{"compound": "AcIO4", "space_group": "P21/c", "method": "DFT-r2SCAN", "Ac 6d orbital occupancy per atom": 1.0, "Ac 6d-band center vs. VBM (occupied states) [eV]": -3.18, "Ac 5f orbital occupancy per atom": 0.4, "Ac 5f-band center vs. VBM (occupied states) [eV]": -2.78, "I 5p orbital occupancy per atom": 2.2, "I 5p-band center vs. VBM (occupied states) [eV]": -5.67}
{"compound": "GaKO8Si3", "space_group": "P-1", "method": "DFT-r2SCAN", "K 3p orbital occupancy per atom": 6.0, "K 3p-band center vs. VBM (occupied states) [eV]": -10.69, "Ga 4s orbital occupancy per atom": 0.5, "Ga 4s-band center vs. VBM (occupied states) [eV]": -6.01, "Ga 4p orbital occupancy per atom": 0.8, "Ga 4p-band center vs. VBM (occupied states) [eV]": -3.43}
{"compound": "InO6Sr2Ta", "space_group": "I4/m", "method": "DFT-r2SCAN", "In 5s orbital occupancy per atom": 0.5, "In 5s-band center vs. VBM (occupied states) [eV]": -5.19, "In 5p orbital occupancy per atom": 0.7, "In 5p-band center vs. VBM (occupied states) [eV]": -3.19, "Ta 5d orbital occupancy per atom": 2.4, "Ta 5d-band center vs. VBM (occupied states) [eV]": -3.23}
{"compound": "Ni2InGe", "space_group": "P21/m", "method": "DFT-r2SCAN", "Ge 4s orbital occupancy per atom": 1.5, "barycentre of the filled part of the Ge 4s band referenced to the Fermi energy [eV]": -8.97, "Ge 4p orbital occupancy per atom": 2.9, "barycentre of the filled part of the Ge 4p band referenced to the Fermi energy [eV]": -3.88}
{"compound": "F5K3O2U", "space_group": "I41/a", "method": "DFT-r2SCAN", "K 3p orbital occupancy per atom": 6.0, "K 3p-band center vs. VBM (occupied states) [eV]": -10.44, "U 6d orbital occupancy per atom": 1.6, "U 6d-band center vs. VBM (occupied states) [eV]": -2.92, "U 5f orbital occupancy per atom": 2.5, "U 5f-band center vs. VBM (occupied states) [eV]": -1.48}
{"compound": "ZrTaVO6", "space_group": "P42nm", "method": "r2SCAN+U", "Zr 4d orbital occupancy per atom": 1.7, "Zr 4d-band center vs. VBM (occupied states) [eV]": -4.83, "Ta 5d orbital occupancy per atom": 2.3, "Ta 5d-band center vs. VBM (occupied states) [eV]": -5.31, "V 3d orbital occupancy per atom": 3.0, "V 3d-band center vs. VBM (occupied states) [eV]": -2.12}
{"compound": "ScVRu2", "space_group": "P4/mmm", "method": "DFT-r2SCAN", "Sc 3d orbital occupancy per atom": 1.9, "barycentre of the filled part of the Sc 3d band referenced to the Fermi energy [eV]": -2.69, "V 3d orbital occupancy per atom": 3.7, "barycentre of the filled part of the V 3d band referenced to the Fermi energy [eV]": -2.46, "Ru 4d orbital occupancy per atom": 7.4, "barycentre of the filled part of the Ru 4d band referenced to the Fermi energy [eV]": -2.79}
{"compound": "AsIn3Se6", "space_group": "P-1", "method": "r2SCAN+rVV10", "In 5s orbital occupancy per atom": 1.0, "In 5s-band center vs. VBM (occupied states) [eV]": -5.92, "In 5p orbital occupancy per atom": 1.6, "As 4s orbital occupancy per atom": 1.9, "As 4s-band center vs. VBM (occupied states) [eV]": -10.00, "As 4p orbital occupancy per atom": 2.7}
{"compound": "Cu4MgY", "space_group": "F-43m", "method": "DFT-r2SCAN", "Y 4d orbital occupancy per atom": 2.6, "barycentre of the filled part of the Y 4d band referenced to the Fermi energy [eV]": -2.53, "Cu 3d orbital occupancy per atom": 9.8, "barycentre of the filled part of the Cu 3d band referenced to the Fermi energy [eV]": -3.17}
{"compound": "As3Bi4Se", "space_group": "Pm", "method": "r2SCAN+rVV10", "Bi 6s orbital occupancy per atom": 1.9, "barycentre of the filled part of the Bi 6s band referenced to the Fermi energy [eV]": -11.30, "Bi 6p orbital occupancy per atom": 2.6, "As 4s orbital occupancy per atom": 1.8, "barycentre of the filled part of the As 4s band referenced to the Fermi energy [eV]": -11.04, "As 4p orbital occupancy per atom": 3.6}
{"compound": "lanthanum scandate (LaScO3)", "space_group": "R-3c", "method": "DFT-r2SCAN", "La 5d orbital occupancy per atom": 1.2, "La 5d-band center vs. VBM (occupied states) [eV]": -2.23, "La 4f orbital occupancy per atom": 0.2, "La 4f-band center vs. VBM (occupied states) [eV]": -1.40, "Sc 3d orbital occupancy per atom": 1.2, "Sc 3d-band center vs. VBM (occupied states) [eV]": -2.31}
{"compound": "CoTaTe5", "space_group": "Cmcm", "method": "r2SCAN+rVV10", "Te 5p orbital occupancy per atom": 4.1, "barycentre of the filled part of the Te 5p band referenced to the Fermi energy [eV]": -3.04}